First-principles data

Formula; Symmetry; System; Functional; Result
tetragonal Ti4NbC4 (titanium niobium carbide); #87; -; GFN1-xTB (tight binding); min. optical phonon freq. at Γ (imag. as negative) 142.7 cm^-1
orthorhombic LaGeN2F; #63; ε_[100] = -0.8%, uniaxial; r²SCAN; min. optical phonon freq. at Γ (imag. as negative) 58.54 cm^-1
tetragonal Mg-Ir-Zn compound MgIrZn; #107; -; PBEsol; "min. optical phonon freq. at Γ (imag. as negative) 164.3 cm^-1; e-ph resistivity at 300 K (I ∥ ab) 13.11 μΩ cm; ρph(300 K) along c 9.723 μΩ cm; electron-phonon coupling strength λ 0.277; electronic mean free path ℓ at 300 K 14.79 nm"
AlB2-type calcium disilicide; -; -; PBEsol; min. optical phonon freq. at Γ (imag. as negative) 59.98 cm^-1
hexagonal Ti-Rh-Pt-Pb compound Ti2RhPtPb2; #187; using the Ti2RhPtAl2 cell parameters; PET-OMat-S (machine-learned potential); min. optical phonon freq. at Γ (imag. as negative) 51.10 cm^-1
tetragonal Nb-Ir-Pd compound Nb2IrPd; #123; -; SevenNet-0 (machine-learned potential); min. optical phonon freq. at Γ (imag. as negative) 68.77 cm^-1
orthorhombic LiGaSeS; #24; ε_biax = -0.75% in the (001) plane; HSE06; min. optical phonon freq. at Γ (imag. as negative) 90.97 cm^-1
Sr3AuN; Pm-3m; -; PBEsol; min. optical phonon freq. at Γ (imag. as negative) 39.34 cm^-1
tetragonal Co2ZrGe2 (cobalt zirconium germanide); #139; -; PBEsol; min. optical phonon freq. at Γ (imag. as negative) 143.6 cm^-1
beta-oxalic acid (C2H2O4); -; external pressure of 4 GPa; HSE06+D3(BJ); min. optical phonon freq. at Γ (imag. as negative) 93.45 cm^-1
trigonal MgBeAsH; #156; using the MgBePH cell parameters; PBEsol; min. optical phonon freq. at Γ (imag. as negative) 172.7 cm^-1
cubic RbLuRuH6 (rubidium lutetium ruthenium hydride); #216; -; PET-OMAD-S (machine-learned potential); min. optical phonon freq. at Γ (imag. as negative) -223.8 cm^-1